Computed values

ReAlGe [P4/nmm, tetragonal] (carriers: holes) was studied in a thermal average over PBEsol's bands (fitted to HSE06's, with spin-orbit coupling), where its conductivity effective mass of holes from the HSE06 band structure equals 0.355 m0.
BaAg2O2 [I41/amd, tetragonal] was studied in a thermal average over PBEsol's bands (fitted to HSE06's, with spin-orbit coupling), where its conductivity effective mass of holes from the HSE06 band structure equals 1.802 m0.
Within a thermal average over PBEsol's bands (fitted to HSE06's, with spin-orbit coupling), Ba3Ag2S4 [C2/m] is found to have a conductivity effective mass of holes from the HSE06 band structure of 1.215 m0.